With r2SCAN+rVV10, we obtain for Na3Ba2EuBiSb2 (Amm2, no. 38) a conduction-band effective mass of 0.27 mₑ.

Calculations on Sc2Nb (C2/m, no. 12) with DFT-r2SCAN yield an average Bader charge of Sc of 0.98 e and an average Bader charge of Nb of -1.96 e.

With DFT-r2SCAN, we obtain for Ba4Ga3Sn (Pmm2, no. 25) a μ_0M_s of 0.061 T and a Fermi-level spin polarization of -7 %.

Calculations on Co3Pt (Pmmm) with DFT-r2SCAN yield a N(EF) of 0.73 per eV per atom.

Calculations on (NH4)2Zn2P6O18·8H2O (P-1, no. 2) with r2SCAN with spin–orbit coupling yield a VB spin splitting of 0.00 meV, a valence-band spin-splitting constant of 0.00 eV Å, a CB spin splitting of 0.00 meV and a k-linear conduction-band spin-splitting coefficient of 0.00 eV Å.

Calculations on MgAg3Ga7 (P3m1, no. 156) with DFT-r2SCAN yield an ε2 at 3 eV excluding the intraband (Drude) term of 8.1 and an ε2 at 5 eV excluding the intraband (Drude) term of 2.7.

Calculations on Cu3BeS4 (I-42m, no. 121) with DFT-r2SCAN yield a net magnetic moment μ of 0.00 Bohr magnetons per atom.

Calculations on Rb2CoI5 (I4mm) with r2SCAN+U+rVV10 yield a density of states at the Fermi level with spin-orbit coupling of 0.13 per eV per atom.

With DFT-r2SCAN, we obtain for SrZnOSe (Cmc21) (remark: signs depend on the cell's orientation) a second-order nonlinear coefficient d33 of 2.85 pm/V, a second-order nonlinear coefficient d31 of -2.08 pm/V and a second-order nonlinear coefficient d32 of -0.23 pm/V.

With DFT-r2SCAN, we obtain for Ti4WPd3 (P4/mmm, no. 123) a mean atomic volume of 15.8 Å^3/atom.

With PBEsol+DMFT at 600 K with a fixed double counting, we obtain for Sc4Co4Ge7 (I4/mmm, no. 139) a spectral weight on magnetic ions normalised to the total at the poorer edge of the DMFT energy gap, assigned 0 if there is no gap or a broad band sets it of 0.00 %.

With DFT-HSE06, we obtain for C on O's site in ilmenite-type CuVO3 (R-3) a transition level ε(+2/+1) measured from the VBM of 0.27 eV, a transition level ε(+2/+1) measured down from the CBM of 1.19 eV, a transition level ε(+1/−1) measured from the VBM of 0.64 eV, a transition level ε(+1/−1) measured down from the CBM of 0.81 eV, a transition level ε(−1/−2) measured from the VBM of 0.90 eV and a transition level ε(−1/−2) measured down from the CBM of 0.55 eV.

With DFT-r2SCAN, we obtain for SrGeTeO6 (P312) an average Bader volume per Sr atom of 17.6 Å^3, an average Bader volume per Ge atom of 6.2 Å^3, an average Bader volume per Te atom of 8.6 Å^3 and an average Bader volume per O atom of 14.9 Å^3.

Calculations on CoSi2 on β-Ga2O3(001) with DFT-r2SCAN yield an interfacial energy of 1.74 J/m^2.

Calculations on NbFeCoIr (Pmmm) with DFT-r2SCAN yield a 44 component of the elastic stiffness tensor in Voigt notation of 137 GPa, a 55 component of the elastic stiffness tensor in Voigt notation of 130 GPa and a 66 component of the elastic stiffness tensor in Voigt notation of 141 GPa.

With r2SCAN+U+rVV10, we obtain for MnInBr3 (Pnma, no. 62) a hole mass along the a-axis of 0.64 mₑ, a b-axis hole effective mass of 1.2 mₑ and an effective hole mass along the crystallographic c axis of 5.6 mₑ.

Calculations on Y2Rh5SiB2 (P4/mbm, no. 127) with DFT-r2SCAN yield a mean atomic volume of 13.9 Å^3/atom.

With DFT-HSE06, we obtain for Rb2AsPS4 (P1, no. 1) an average bond length from P to its 3 closest atoms of 2.128 Å.

With r2SCAN+rVV10, we obtain for C40H24N2Ni2O10 (P-1, no. 2) a 24 component of the elastic stiffness tensor in Voigt notation of 1.4 GPa, a 25 component of the elastic stiffness tensor in Voigt notation of 0.7 GPa, a 26 component of the elastic stiffness tensor in Voigt notation of 2.6 GPa, a 34 component of the elastic stiffness tensor in Voigt notation of 9.5 GPa, a 35 component of the elastic stiffness tensor in Voigt notation of -18.7 GPa and a 36 component of the elastic stiffness tensor in Voigt notation of -4.4 GPa.

Calculations on TiTa2Nb (P4/mmm, no. 123) with DFT-r2SCAN yield a net magnetic moment μ of 0.00 Bohr magnetons per atom.

With DFT-PBEsol, we obtain for Au2HgSiS2Se2 (C2, no. 5) (lattice parameters set to Ag2HgSiS2Se2 values) a min. optical phonon freq. at Γ (imag. as negative) of 25.73 1/cm.

With DFT-r2SCAN, we obtain for HfTiCoIn (P4mm, no. 99) a 11 component of the elastic stiffness tensor in Voigt notation of 174 GPa, a 12 component of the elastic stiffness tensor in Voigt notation of 81.4 GPa, a 13 component of the elastic stiffness tensor in Voigt notation of 111 GPa, a 33 component of the elastic stiffness tensor in Voigt notation of 155 GPa, a 44 component of the elastic stiffness tensor in Voigt notation of 66.6 GPa and a 66 component of the elastic stiffness tensor in Voigt notation of 80.2 GPa.

Calculations on Sc2Zr2Ir3 (R-3m, no. 166) with DFT-r2SCAN yield a bare Drude plasma energy of 4.08 eV, a smallest principal Drude plasma energy ħω_p of 3.11 eV, an energy of the lowest plasmon mode of 13.55 eV, a total solar absorptance of an opaque surface of 51 %, a T_lum (film thickness 10 nm) of 24 % and a spectral extent of optical hyperbolicity of 0.00 eV.

With DFT-r2SCAN, we obtain for LiSi2O2(AsO4) (C2/c, no. 15) a nearest-neighbour Si–O distance of 1.61 Å, a nearest-neighbour As–O distance of 1.82 Å and a nearest-neighbour Li–O distance of 1.98 Å.